First-principles data

When tetragonal BeFe₂Si (I4/mmm) is calculated with r2SCAN meta-GGA, the density is 6.24 g/cm³, the energy above competing phases is 69 meV/atom, the cohesive energy is 4.62 eV/atom and the states at Fermi level is 0.55 per eV per atom.
When orthorhombic Al₆NaGe (Cmcm) is calculated with r2SCAN+rVV10, the density is 3.03 g/cm³, the energy above competing phases is 36 meV/atom, the cohesive energy is 3.52 eV/atom and the states at Fermi level is 0.27 per eV per atom.
We ran r2SCAN+rVV10 on orthorhombic BaNaSb (Pnma) and found that its density is 4.53 g/cm³, its energy above competing phases is -77 meV/atom and its cohesive energy is 3.12 eV/atom.
When KBaMn2O5 (Immm) is calculated with r2SCAN meta-GGA, the density is 5.08 g/cm³, the energy above competing phases is 175 meV/atom and the cohesive energy is 4.79 eV/atom.
We ran r2SCAN meta-GGA on cubic Pd₂AcNa (Fm-3m) and found that its density is 8.13 g/cm³, its cohesive energy is 3.64 eV/atom and its states at Fermi level is 0.306 per eV per atom.
We ran r2SCAN meta-GGA on rhombohedral ZrScS₂ (R-3m) and found that its density is 4.69 g/cm³, its energy above competing phases is 150 meV/atom and its states at Fermi level is 0.54 per eV per atom.
When TiGa2Ge (I4/mmm) is calculated with r2SCAN meta-GGA, the density is 6.93 g/cm³, the energy above competing phases is 95 meV/atom, the cohesive energy is 3.84 eV/atom and the states at Fermi level is 0.54 per eV per atom.
When monoclinic V₃Cr₂TlS₈ (Cm) is calculated with r2SCAN meta-GGA, the density is 4.61 g/cm³, the energy above competing phases is 4 meV/atom and the cohesive energy is 4.44 eV/atom.
We ran r2SCAN+rVV10 on trigonal VBr₂ (P-3m1) and found that its density is 4.64 g/cm³, its energy above competing phases is -181 meV/atom and its cohesive energy is 3.91 eV/atom. In experiments on it, the density is 4.52 g/cm³ (CdI2 type, 293 K, pyknometry) and the cohesive energy is 3.81 eV per atom (heats of formation).
When tetragonal Th₂N₂Te (I4/mmm) is calculated with r2SCAN+rVV10, the density is 9.42 g/cm³, the energy above competing phases is -360 meV/atom and the cohesive energy is 7.11 eV/atom. In experiments on it, the density is 9.44 g/cm³ ((Na0.25Bi0.75)2O2Cl type, X-ray density).
When K5Co2F12 (C2/m) is calculated with r2SCAN+U, the density is 2.92 g/cm³ and the energy above competing phases is 18 meV/atom.
When Co5InGa4 (P4/mmm) is calculated with r2SCAN meta-GGA, the density is 9.26 g/cm³, the cohesive energy is 3.84 eV/atom and the states at Fermi level is 0.337 per eV per atom.
When cubic InNi₂Li (Fm-3m) is calculated with r2SCAN meta-GGA, the density is 7.51 g/cm³, the energy above competing phases is 84 meV/atom, the cohesive energy is 3.43 eV/atom and the states at Fermi level is 0.34 per eV per atom.
When hexagonal BiSnMn₂ (P-6m2) is calculated with r2SCAN meta-GGA, the density is 8.06 g/cm³, the cohesive energy is 3.01 eV/atom and the states at Fermi level is 0.347 per eV per atom.
We ran DFT (PBE) on BeB4 (Pnnm) and found that its density is 2.50 g/cm³, its cohesive energy is 5.62 eV/atom and its states at Fermi level is 0.13 per eV per atom. In experiments on BeB4 (tetragonal), the density is 2.57 g/cm³ (300 K, pycnometric).
We ran r2SCAN+rVV10 on Rb2Pt4Pb3 (Fmmm) and found that its density is 8.18 g/cm³, its cohesive energy is 3.85 eV/atom and its states at Fermi level is 0.42 per eV per atom.
We ran r2SCAN meta-GGA on L12 ZnPt₃ and found that its density is 18.29 g/cm³, its energy above competing phases is -14 meV/atom, its cohesive energy is 4.99 eV/atom and its states at Fermi level is 0.91 per eV per atom.
When Mn8Ir2Pt7Ga2 (I4mm) is calculated with r2SCAN meta-GGA, the density is 13.55 g/cm³, the energy above competing phases is 57 meV/atom, the cohesive energy is 5.14 eV/atom and the states at Fermi level is 0.19 per eV per atom.
We ran r2SCAN meta-GGA on β-MgH₂ (Pa-3) and found that its density is 1.59 g/cm³, its energy above competing phases is 37 meV/atom and its cohesive energy is 2.36 eV/atom. When MgH2 (P42/mnm) is measured, the cohesive energy is 658.3 kJ/mol (enthalpy of atomisation at 298 K). When MgH2 (tetragonal, P42/mnm) is measured, the density is 1.45 g/cm³ (298 K).
We ran r2SCAN meta-GGA on monoclinic Ga₂Mg₂O₅ (C2/m) and found that its density is 4.92 g/cm³, its energy above competing phases is 46 meV/atom and its cohesive energy is 5.06 eV/atom.
We ran r2SCAN meta-GGA on hexagonal RhMgAs (P6₃/mmc) and found that its density is 7.00 g/cm³, its cohesive energy is 3.79 eV/atom and its states at Fermi level is 0.41 per eV per atom.
When cubic TaCrRa₂O₆ (Fm-3m) is calculated with r2SCAN+U, the density is 9.51 g/cm³ and the energy above competing phases is -37 meV/atom.
When orthorhombic Au₄Gd₃Ge₄ (Immm) is calculated with r2SCAN meta-GGA, the density is 11.47 g/cm³, the energy above competing phases is 21 meV/atom, the cohesive energy is 4.46 eV/atom and the states at Fermi level is 0.23 per eV per atom.
We ran DFT (PBEsol) on B2O3 (P32) and found that its density is 3.14 g/cm³. In experiments on B2O3 (amorphous, vitreous), the density is 1.844 g/cm³ (298 K).